## HfTi2BaO6 [P4/mmm]
SevenNet-0 (machine-learned potential) results
cell volume V: 122.2 Å³
number of formula units Z: 1

## Rh6ThYH2 [Fm-3m]
r2SCAN results
cell volume V: 550.8 Å³
number of atoms in the cell: 40

## Sc2C [P-3m1]
WC results
cell volume V (Z = 1): 52.77 Å³

## Ni2Y3B2N3 [I4/mmm]
r2SCAN results
cell volume V (20 atoms): 240.4 Å³